Calculated properties

formula; space group; system; functional; result
rhombohedral Ta₁₂Cr; #166; -; r2SCAN; "interband ε2 (0.5 eV) 74; interband ε2 (0.75 eV) 49; interband ε2 (1 eV) 39; interband ε2 (1.25 eV) 41; interband ε2 (1.5 eV) 43; interband ε2 (2 eV) 33"
orthorhombic Ni₄Pd₂Pt; #65; -; r2SCAN; mean interband ε2 from 800 to 2500 nm 53
monoclinic Bi₃ScS₆; #11; conduction electrons; HSE06 with spin–orbit coupling; "Seebeck coefficient at 600 K (doping 1e+18 per cm³) -562 μV/K; Seebeck coefficient at 600 K (doping 1e+19 per cm³) -365 μV/K; Seebeck coefficient at 600 K (doping 1e+20 per cm³) -182 μV/K"
orthorhombic BeSiN2; Pna21; -; optB88-vdW; "isotropic shear modulus 178 GPa; isotropic Young's modulus 422 GPa; isotropic Poisson's ratio 0.185; elastic constant C11 498 GPa; elastic constant C12 118 GPa; elastic constant C13 73.4 GPa"
monoclinic Ca₃Ni₂Sn₃; #12; -; r2SCAN; formation energy -0.53 eV/atom
monoclinic ZrAu₂Zn₆; #12; -; r2SCAN; "states at the Fermi level per eV per atom of its element (Zr 4d) 1.11; states at the Fermi level per eV per atom of its element (Au 5d) 0.10; states at the Fermi level per eV per atom of its element (Zn 3d) 0.006"
CsRb2Al3F12; R-3m; -; r2SCAN; "energy above hull 42 meV/atom; cohesive energy 4.92 eV/atom; density 3.73 g/cm³"
monoclinic Na₂TiTe₃O₁₂; #12; -; r2SCAN; "electron density of states mass 0.54 m_e; effective density of conduction states at 300 K 1e+19 per cm³; distance to the next conduction band 1.62 eV; hole mass 2.6 m_e; hole density of states mass 7.6 m_e; effective density of valence states at 300 K 5.2e+20 per cm³"
orthorhombic Zn₆S₅Se; #21; -; SG4; formation energy -0.72 eV/atom
Ti6NbRu5; Immm; -; r2SCAN; states at the Fermi level 0.66 per eV per atom
trigonal La₃RhPt₂In₃; #157; Pb_In center, substituted fraction x = 1/9; r2SCAN; substitution energy 0.10 eV
tetragonal Cd₂SeS; #115; -; r2SCAN with spin–orbit coupling; undoped Seebeck coefficient with scattering by density of states (900 K) -656 μV/K